a-Zr0.76Ba0.17Ti0.07O1.83 by r²SCAN+rVV10 (remark: a learned potential made the glass; this method failed its lab check; its conductivities tend to be low) -> harmonic (Allen-Feldman) thermal conductivity at 100 K 0.416 W m⁻¹ K⁻¹, harmonic (Allen-Feldman) thermal conductivity at 150 K 0.583 W m⁻¹ K⁻¹, harmonic (Allen-Feldman) thermal conductivity at 200 K 0.703 W m⁻¹ K⁻¹, harmonic (Allen-Feldman) thermal conductivity at 250 K 0.786 W m⁻¹ K⁻¹, harmonic (Allen-Feldman) thermal conductivity at 400 K 0.916 W m⁻¹ K⁻¹, harmonic (Allen-Feldman) thermal conductivity at 500 K 0.955 W m⁻¹ K⁻¹
Co5Pt (space group Cmmm, orthorhombic) by SevenNet-0 (machine-learned potential) -> average volume per atom 11.7 A^3/atom
LaGdV2O8 (space group I-4m2) by r²SCAN -> Curie-Weiss temperature θCW 0.050 K
Bi3In4S10 (space group P-1), O on S's site, site 2i at 0.38 0.38 0.48 by r²SCAN with HSE06 band edges (remark: further charges may be stable) -> charge-state transition level (+1/0) referenced to the VBM 0.12 eV, charge-state transition level (+1/0) under the CBM 1.46 eV, charge-state transition level (0/-2) referenced to the VBM 1.41 eV, charge-state transition level (0/-2) under the CBM 0.17 eV